First-principles data

At the r2SCAN+rVV10 level, the KMnSbI6 (11-20) surface (P312, No. 149) (15.1 Å thin film) (remark: doubtful: the result may have an error that comes from the set-up or the analysis) shows a largest spin moment on one atom of 4.627 μB.
According to M11, a neutral Ni vacancy in Pd3NiS4 (P42/m) (32-atom cell) has a largest spin moment on one atom of 0.000 μB.
According to r2SCAN, NpCl4 (I41/amd) has a largest spin moment on one atom of 2.939 μB.
At the HSE06 level, the NaNpCO5 (100) surface (Pmn21, No. 31) (4.9 Å thin film) shows a largest spin moment on one atom of 1.498 μB.
At the HSE03 level, the titanium tantalum vanadium sulfide TiTa2VS8 (P2/m, No. 10) shows a largest spin moment on one atom of 1.720 μB.
According to HSE06+D3, Mn2F3I (Cm, No. 8) (remark: not the ground state) has a largest spin moment on one atom of 4.585 μB.
According to LDA+U, Sr2CrTaO6 (Fm-3m) (spins ferromagnetic) has a largest spin moment on one atom of 2.760 μB.
According to r2SCAN, ordered Sc3Zr0.5Ti0.5 (Pmm2, No. 25) (remark: doubtful: differences from other cells or methods may come from unequal k-meshes, smearings or other settings) has a largest spin moment on one atom of 1.637 μB.
According to HSE06, CsCrSO6 (P312, No. 149) (all spins aligned parallel) has a largest spin moment on one atom of 1.216 μB.
At the HSE06 level, intermetallic FePt2Ni5 (Cmmm, No. 65) shows a largest spin moment on one atom of 3.572 μB.
At the r2SCAN level, the (010) surface of Sc2MnNiO6 (P21/c) (10.7 Å film) (remark: not the ground state) shows a largest spin moment on one atom of 2.684 μB.
According to PBEsol+SOC, the molybdenum gallium oxide MoGaO3 (P21/m, No. 11) (remark: not the ground state) has a largest spin moment on one atom of 2.445 μB and a largest orbital moment on one atom, in size of 0.074 μB.